First-principles data

Formula; Symmetry; Theory; Result
Ca3PtAu; P21/c; r²SCAN; "electrons per atom (filled shells, Pt 5d) 9.5; band centre from the Fermi level (filled shells, Pt 5d) -3.01 eV; electrons per atom (filled shells, Au 5d) 9.9; band centre from the Fermi level (filled shells, Au 5d) -4.80 eV"
Ru2HfAl; Fm-3m; r²SCAN; "electrons per atom (filled shells, Ru 4d) 7.5; band centre from the Fermi level (filled shells, Ru 4d) -2.01 eV; electrons per atom (filled shells, Hf 5d) 2.9; band centre from the Fermi level (filled shells, Hf 5d) -2.57 eV; electrons per atom (filled shells, Al 3p) 2.1; band centre from the Fermi level (filled shells, Al 3p) -3.12 eV"
TlGeBr2Cl; Cm; r2SCAN+rVV10; "electrons per atom (filled shells, Tl 6s) 2.0; band centre from the valence band top (filled shells, Tl 6s) -5.55 eV; electrons per atom (filled shells, Tl 6p) 0.7; electrons per atom (filled shells, Ge 4s) 1.9; band centre from the valence band top (filled shells, Ge 4s) -7.20 eV; electrons per atom (filled shells, Ge 4p) 1.7"
Ba2FePaS5; Cmc21; r2SCAN+rVV10; "electrons per atom (filled shells, Ba 5p) 6.0; band centre from the valence band top (filled shells, Ba 5p) -13.12 eV; electrons per atom (filled shells, Fe 3d) 6.5; band centre from the valence band top (filled shells, Fe 3d) -2.84 eV; electrons per atom (filled shells, Pa 6d) 2.8; electrons per atom (filled shells, Pa 5f) 1.7"
La4Ag3Au; Pm; r²SCAN; "electrons per atom (filled shells, La 5d) 2.3; band centre from the Fermi level (filled shells, La 5d) -1.72 eV; electrons per atom (filled shells, La 4f) 0.1; band centre from the Fermi level (filled shells, La 4f) -1.86 eV; electrons per atom (filled shells, Ag 4d) 9.7; band centre from the Fermi level (filled shells, Ag 4d) -5.30 eV"
Y4AuGa12; Im-3m; r²SCAN; "electrons per atom (filled shells, Y 4d) 2.3; band centre from the Fermi level (filled shells, Y 4d) -2.83 eV; electrons per atom (filled shells, Au 5d) 9.5; band centre from the Fermi level (filled shells, Au 5d) -5.79 eV; electrons per atom (filled shells, Ga 4s) 1.1; band centre from the Fermi level (filled shells, Ga 4s) -6.54 eV"
Cu12ZnAl3; P4/mmm; r²SCAN; "electrons per atom (filled shells, Cu 3d) 9.8; band centre from the Fermi level (filled shells, Cu 3d) -3.46 eV; electrons per atom (filled shells, Zn 3d) 10; band centre from the Fermi level (filled shells, Zn 3d) -7.71 eV; electrons per atom (filled shells, Al 3p) 2.8; band centre from the Fermi level (filled shells, Al 3p) -4.14 eV"
Na2Ni(PO4)F; P21/c; r2SCAN+U; "electrons per atom (filled shells, Ni 3d) 8.2; band centre from the valence band top (filled shells, Ni 3d) -2.37 eV; electrons per atom (filled shells, P 3p) 1.1; band centre from the valence band top (filled shells, P 3p) -4.98 eV; electrons per atom (filled shells, O 2p) 5.1; band centre from the valence band top (filled shells, O 2p) -2.78 eV"